DFT results

Formula; Space group; System; Method; Result
CuGeON; Pmc21; electrons; HSE06 with spin–orbit coupling; "maximum PF/τ at 300 K 6.0 ×10¹⁰ W/(m K² s); maximum PF/τ at 600 K 20 ×10¹⁰ W/(m K² s); maximum PF/τ at 900 K 38 ×10¹⁰ W/(m K² s)"
Au3PtPdBa; P-6m2, no. 187; -; DFT-r2SCAN; "C11 147 GPa; C12 81.9 GPa; C13 91.6 GPa; C33 214 GPa; C44 47.6 GPa"
TiRuRhIn; F-43m; -; N12; "electronic DOS in a window of about ±0.2 eV centered on the Fermi energy 0.157 states/eV per atom; Fermi velocity averaged over the Fermi surface 3.239 10⁵ m/s"
LiCaBr3; P21/m; -; DFT-r2SCAN; bandgap (r2SCAN, SOC not included) 5.23 eV
IrNi6Fe2; C2/m, no. 12; -; DFT-r2SCAN; "iron site moment 3.12 Bohr magnetons; iridium site moment 0.60 Bohr magnetons"
IrSF; R3m, no. 160; -; r2SCAN+rVV10; cohesive energy including spin-orbit coupling 4.56 eV per atom
(10-10)-oriented MnBaP2S8 surface; P-3, no. 147; t_film = 10.0 Å; HSEsol; E_vac − E_VBM 6.5 eV
Sr3As4O12; Im-3m; -; DFT-r2SCAN; "mass density 5.65 g/cm³; decomposition energy ΔEd (compound minus competing phases) 333 meV/atom; cohesive energy of the solid 4.50 eV per atom; DOS at the Fermi level 0.07 per eV per atom"
PaZn2I8; C2/m, no. 12; -; r2SCAN+rVV10; "Zn–I nearest-neighbor distance 2.61 Å; Pa–I nearest-neighbor distance 2.94 Å"
RhO2; I4/m, no. 87; -; PBEsol, from the Fermi surface; ⟨ħω_p⟩ 0.99 eV
Ni2ScLaSi2; P-3m1, no. 164; -; DFT-r2SCAN; "L* value 71; redness (a*) 2; colour coordinate b* -1; colour coordinate C* (CIELAB) 3"
Na5H7Se4O18; P-1, no. 2; -; DFT-r2SCAN; "H–O nearest-neighbor distance 0.97 Å; Se–O nearest-neighbor distance 1.61 Å; Na–O nearest-neighbor distance 2.27 Å"
FeZnSb6; C2/m; -; r2SCAN+rVV10; "n(Sb 5p) per atom summed over filled states 3.4; barycentre of the filled part of the Sb 5p band referenced to the Fermi energy -3.17 eV"
Na2HfGeO5; P4/nmm; -; r2SCAN+rVV10; volume 13 A^3/atom
Ru3MoV4; Pmmm, no. 47; -; DFT-r2SCAN; "unscreened intraband plasma energy 4.83 eV; minimum unscreened plasma energy over polarizations 4.14 eV; first (lowest) plasmon energy 11.04 eV; αs (opaque sample) 36 %; visible transmittance T_vis at a film thickness of 10 nm 10 %; width of the hyperbolic region 0.00 eV"
HfCuKTeSe2; Cmcm, no. 63; -; DFT-HSE06; calculated bandgap 0.5 eV
CsKFe2S4; C2; -; r2SCAN+rVV10; electron band mass 4.80 m0
CrZnO4; Cmcm, no. 63; n-type carriers; HSE06 with spin–orbit coupling; "maximum PF/τ at 300 K 11 ×10¹⁰ W/(m K² s); maximum PF/τ at 600 K 27 ×10¹⁰ W/(m K² s); maximum PF/τ at 900 K 35 ×10¹⁰ W/(m K² s)"
ZnPSeS2; C2/m; holes; HSE06 with spin–orbit coupling; "maximum PF/τ at 300 K 14 ×10¹⁰ W/(m K² s); maximum PF/τ at 600 K 27 ×10¹⁰ W/(m K² s); maximum PF/τ at 900 K 38 ×10¹⁰ W/(m K² s)"
NaTlCaO3; P21/m; -; DFT-r2SCAN; electron band mass 0.34 m0
MgB2O4; C2/c, no. 15; -; r2SCAN+rVV10; static relative permittivity 8
Al2Se2S; C2/m, no. 12; 300 K; r2SCAN+rVV10; "grain-interior phonon thermal conductivity parallel to a at 100 nm grain size 0.59 W/mK; single-grain lattice thermal conductivity κl (b axis, 100 nm grain) 5.6 W/mK; κL along c in a single 100 nm grain 3.6 W/mK"
CaTi2O4-type Cr2MgO4; -; 600 K; r2SCAN+U; "lattice heat conductivity 5.5 W/mK; phonon thermal conductivity of the isotopically pure crystal 5.6 W/mK; lattice thermal conductivity at a grain size of 100 nm 4.5 W/mK; thermal diffusivity due to phonons 1.4 mm²/s; ρc_v 4.05 MJ/(m³ K); specific-heat-weighted anharmonic phonon linewidth in percent of frequency 4.7"
(31-1)-oriented CaSrN2 surface; C2/m, no. 12; Ca termination above Sr2N4, from the bulk band edges; DFT-r2SCAN; CBM depth below vacuum 1.9 eV